Simulation summary

formula, space group, theory, result
Cl5 Cs1 Sn2, #140, r2SCAN, unit-cell volume (Z = 4) 1014 Å³; volume per atom 31.68 Å³
I4 Rb2 S1, #139, AM05, unit-cell volume (Z = 2) 670.1 Å³
Ni2 Pd1 Sn2, #156, PBEsol, unit-cell volume (5 atoms) 80.23 Å³; volume per atom 16.05 Å³
TiVNi2Si4, P4/mmm, PET-OMat-S (machine-learned potential), unit-cell volume 99.34 Å³; number of formula units Z 1
Au1 Y3 Zn2, #164, PET-OMat-S (machine-learned potential), unit-cell volume (Z = 1) 138.3 Å³
BaNi2Ge2, Pnma, r2SCAN, unit-cell volume (Z = 4) 410.0 Å³
Al2 Rh1 Ti1, #156, LDA, unit-cell volume 59.37 Å³; number of formula units Z 1
CuInSe2 (copper indium diselenide), #115, PET-OMat-S (machine-learned potential), unit-cell volume 101.4 Å³; number of formula units Z 1
OsSn2, Cmce, r2SCANh, unit-cell volume 987.4 Å³; number of atoms in the cell 48; volume per atom 20.57 Å³
Mo2 Se2 Ta1 Te4, #160, r2SCAN+rVV10, "unit-cell volume (hexagonal axes, 27 atoms) 660.4 Å³"
wolframite-type magnesium molybdate, #13, r2SCAN, unit-cell volume 130.3 Å³; number of atoms in the cell 12; volume per atom 10.86 Å³
RuAl2, I4/mmm, LDA, unit-cell volume 80.43 Å³; number of atoms in the cell 6; volume per atom 13.40 Å³
Cs2PtI6, Fm-3m, SevenNet-0 (machine-learned potential), unit-cell volume 1612 Å³; number of formula units Z 4; volume per atom 44.79 Å³
Ga6 N1 Sb5, #8, PBEsol, unit-cell volume (Z = 2) 600.1 Å³
Ga1 Lu1 O7 Sb1 Y1, #15, r2SCAN, unit-cell volume 1063 Å³; number of atoms in the cell 88
Hf4WS4Se6, P3m1, rev-vdW-DF2, unit-cell volume (15 atoms) 340.6 Å³